Calculated properties

With PET-OMAD-S (machine-learned potential), we obtain for In3Ga4BSb8 (P3m1) a cell volume (Z = 1) of 468.8 Å³.

With DFT (LDA), we obtain for PbF2 (Fm-3m) a cell volume (12 atoms) of 196.0 Å³ and a volume per atom of 16.34 Å³.

With DFT-PBEsol, we obtain for Mg2CdZn3Te6 (P3m1) a cell volume (Z = 1) of 367.8 Å³.

Calculations on RaPtCl6 (R-3m) with DFT-HSE06 yield a cell volume (hexagonal axes, Z = 3) of 665.5 Å³.